Simulation summary

According to MACE-MPA-0 (machine-learned potential), Al4GeO8 (C2/m) has a unit cell volume (26 atoms) of 265.4 Å³.
According to r2SCAN+D3(BJ), BeZnAt4 (C2) has a volume of the unit cell (Z = 2) of 471.6 Å³ and a volume per atom of 39.30 Å³.
At the r²SCAN level, CdBiO2I (I4mm) shows a cell volume V of 208.8 Å³, a number of formula units Z of 2 and a volume per atom of 20.88 Å³.
According to r2SCAN+rVV10, Pb₃Zr₂TiO₁₂ (P2/c) has a unit cell volume (Z = 2) of 451.1 Å³ and a volume per atom of 12.53 Å³.
At the GGA-PBEsol level, Cu3Ag3Sn2Sb2 (Pm) shows a volume of the conventional unit cell of 189.4 Å³ and a number of atoms in the cell of 10.
At the LDA level, ZrSn₂ (Cmcm) shows a unit cell volume (Z = 4) of 265.7 Å³ and a volume per atom of 22.14 Å³.
According to GGA-PBEsol, Ca₈BiSbTe₄Br₂ (C222) has a unit cell volume of 987.1 Å³ and a number of formula units Z of 2.
According to r²SCAN, Ti4Mn (I4/m) has a conventional cell volume (Z = 2) of 155.9 Å³.
According to BLYP, B2 ZrRu (Pm-3m) has a volume of the conventional unit cell of 36.36 Å³ and a number of formula units Z of 1.
At the PET-OMat-S (machine-learned potential) level, CuZr₂As₃ (P-4m2) shows a conventional cell volume (Z = 1) of 112.1 Å³.
According to GGA-PBEsol, Ca₅CdO₆ (Cm) has a conventional cell volume of 381.1 Å³ and a number of atoms in the cell of 24.
At the r²SCAN level, CuTh2N3 (Immm) shows a unit cell volume of 176.8 Å³ and a number of atoms in the cell of 12.
According to GGA-PBEsol, LN-type ZnTiO₃ has a volume of the conventional unit cell (hexagonal axes) of 305.5 Å³ and a number of atoms in the cell of 30.
At the GGA-PBEsol level, La3Bi6SbAs2 (C2/m) shows a cell volume V (Z = 2) of 668.9 Å³.
According to r2SCAN+SOC, Y3In4Al2 (C2/m) has a unit cell volume (18 atoms) of 425.8 Å³.
According to r²SCAN, Mg2SnGeO6 (R3) has a volume of the unit cell (hexagonal axes) of 308.5 Å³, a number of atoms in the cell of 30 and a volume per atom of 10.28 Å³.
According to r2SCAN+rVV10, ScCoBC (Pmc21) has a unit-cell volume (Z = 6) of 262.6 Å³.
At the PET-MAD-S 1.6 (machine-learned potential) level, In₄Hf₂GeO₁₂ (P1) shows a conventional cell volume of 226.2 Å³, a number of atoms in the cell of 19 and a volume per atom of 11.91 Å³.
According to r²SCAN, CoNiZnO₄ (Imma) has a unit cell volume (28 atoms) of 268.7 Å³.
At the r²SCAN level, Ga₂B₂N₃Sb (R3m) shows a conventional cell volume (hexagonal axes, Z = 3) of 282.3 Å³.
According to r²SCAN, ordered In₀.₇₅Ga₀.₂₅N (R3m) has a unit cell volume (hexagonal axes) of 349.0 Å³ and a number of atoms in the cell of 24.
At the HSE06 level, Sr₂BiO₂ (I4/mmm) shows a unit cell volume (10 atoms) of 237.7 Å³.
According to r²SCAN, Ta₂Si₃C₅ (P3m1) has a volume of the unit cell of 118.9 Å³ and a number of formula units Z of 1.
At the vdW-DF3-opt1 level, TiFeTe (F-43m) shows a conventional cell volume (Z = 4) of 199.6 Å³.
At the GGA-PBEsol level, SrMnCoAs₂ (F222) shows a cell volume V of 356.2 Å³, a number of atoms in the cell of 20 and a volume per atom of 17.81 Å³.
At the PET-MAD-S 1.6 (machine-learned potential) level, InGaAl₂N₄ (I-4) shows a cell volume of 188.7 Å³ and a number of formula units Z of 2.
At the r2SCAN+rVV10 level, RbZn₃Sb₃ (Fmmm) shows a cell volume V of 1656 Å³, a number of formula units Z of 8 and a volume per atom of 29.58 Å³.
According to HSEsol, LiScSe2 (P-3m1) has a volume of the conventional unit cell of 79.92 Å³ and a number of atoms in the cell of 4.
According to r2SCAN+SOC, Ag₃CuIn₂ (Pm) has a unit-cell volume of 107.4 Å³ and a number of atoms in the cell of 6.
According to r²SCAN, zircon-type SmCrO₄ has a cell volume V (24 atoms) of 332.4 Å³.
At the LDA level, BaZrO3 (R-3c) shows a unit cell volume (hexagonal axes, 30 atoms) of 426.6 Å³.
According to r²SCAN, YRu3B2 (P6/mmm) has a unit cell volume of 78.42 Å³ and a number of atoms in the cell of 6.